[r2SCAN+rVV10] BaAu2SnS4 [C2221]: heat capacity per unit mass at constant volume and 298 K = 0.237 J/(g K)
[r2SCAN+U] In2O6VZn [#1]: heat capacity per unit mass at constant volume and 298 K = 0.439 J/(g K)
[r2SCAN] ClEuO3Se [#62]: heat capacity per unit mass at constant volume and 298 K = 0.390 J/(g K)
[r2SCAN] HfLaO6Sb [#163]: heat capacity per unit mass at constant volume and 298 K = 0.323 J/(g K)
[r2SCAN+rVV10] F2O6P2Sn [#147]: heat capacity per unit mass at constant volume and 298 K = 0.564 J/(g K)
[r2SCAN+rVV10] CdAlSbSe [R3m]: heat capacity per unit mass at constant volume and 298 K = 0.274 J/(g K)
[r2SCAN+rVV10] GaSnON [Pca21]: heat capacity per unit mass at constant volume and 298 K = 0.353 J/(g K)
[r2SCAN] Ag2O4Se [#121]: heat capacity per unit mass at constant volume and 298 K = 0.388 J/(g K)
[r2SCAN] BaF12Ta2 [#1]: heat capacity per unit mass at constant volume and 298 K = 0.424 J/(g K)
[r2SCAN] MgO6PdTe [#163]: heat capacity per unit mass at constant volume and 298 K = 0.450 J/(g K)
[r2SCAN+U] MnO12V4 [#5]: heat capacity per unit mass at constant volume and 298 K = 0.668 J/(g K)
[r2SCAN] davidlloydite (Zn3(AsO4)2·4H2O): heat capacity per unit mass at constant volume and 298 K = 0.674 J/(g K)